Simulation summary

formula  space group  functional  result
V12CrGe3  Pmmm  DFT-r2SCAN  (ρλ)_max (worst transport axis) 18.2 ×10⁻¹⁶ Ω m²; transport spin polarisation -26 %
TiNi₉In₂  P4/mmm  DFT-r2SCAN  (ρλ)_max (worst transport axis) 19.1 ×10⁻¹⁶ Ω m²; transport spin polarisation 7 %
Ta₄Nb₃W  Pmna  DFT-r2SCAN  (ρλ)_max (worst transport axis) 5.21 ×10⁻¹⁶ Ω m²
SrPtSb  P6₃/mmc  r2SCAN+rVV10  (ρλ)_max (worst transport axis) 51.1 ×10⁻¹⁶ Ω m²